DFT results

crystal, space group, method, result
Ti3Ir2NiInAl2, Amm2, r2SCAN+rVV10, unit cell volume (Z = 2) 273.1 Å³
rhombohedral Bi, R-3m, RPBE, "unit cell volume (hexagonal axes, 6 atoms) 235.0 Å³"
Ir7Al, Fm-3m, PET-MAD-S 1.6 (machine-learned potential), unit cell volume (Z = 4) 451.3 Å³
KAuSe, Cmcm, r2SCAN+rVV10, unit cell volume (12 atoms) 342.7 Å³
CuPt-ordered InGaSb2, -, r²SCAN, unit cell volume (hexagonal axes) 384.7 Å³; number of formula units Z 3
NiPtBi3, P21/m, GGA-PBEsol, unit cell volume (10 atoms) 228.3 Å³
Ca16Mg7FeBi16, P1, r2SCAN+rVV10, unit cell volume (40 atoms) 1229 Å³
Au4AgIn2Sn, Pmm2, GGA-PBEsol, unit cell volume (Z = 1) 159.4 Å³
Be4ZnCdSe6, P1, MACE-MPA-0 (machine-learned potential), unit cell volume 242.9 Å³; number of atoms in the cell 12; volume per atom 20.24 Å³
NiRuSi4, P4/mmm, GGA-PBE, unit cell volume 85.65 Å³; number of atoms in the cell 6
PbFCl-type BaIF, -, r2SCAN+rVV10, unit cell volume 170.9 Å³; number of formula units Z 2
Bi3AlSe6, R3m, GFN1-xTB (tight binding), unit cell volume (hexagonal axes) 734.0 Å³; number of formula units Z 3
SiGe, P-6m2, SevenNet-0 (machine-learned potential), unit cell volume 175.7 Å³; number of formula units Z 4
ZnSnF6, R-3, r²SCAN, unit cell volume (hexagonal axes) 318.5 Å³; number of formula units Z 3
Sc4Rh3Ge4, C2/m, r²SCAN, unit cell volume 374.0 Å³; number of atoms in the cell 22
Pt2GeSi, Pmn21, SCAN, unit cell volume 122.3 Å³; number of formula units Z 2
GaAl4N5, I-4, GGA-PBEsol, unit cell volume 213.1 Å³; number of atoms in the cell 20
CuGa2PS2, I-4m2, GGA-PBEsol, unit cell volume 226.9 Å³; number of atoms in the cell 12; volume per atom 18.91 Å³
Mg6ZnGa, Pm-3, GGA-PBEsol, unit cell volume 160.2 Å³; number of atoms in the cell 8
Ir2Ga3, P-3m1, r²SCAN, unit cell volume 78.65 Å³; number of atoms in the cell 5; volume per atom 15.73 Å³
BaTa2O6, P-31m, r²SCAN, unit cell volume 140.8 Å³; number of formula units Z 1
VCo3Ga2, P4/mmm, HSEsol, unit cell volume (6 atoms) 66.38 Å³
Ti2CSb, P63/mmc, AM05, unit cell volume (Z = 2) 117.1 Å³; volume per atom 14.64 Å³
W2CoCu, P4/mmm, GGA-PBEsol, unit cell volume 52.69 Å³; number of formula units Z 1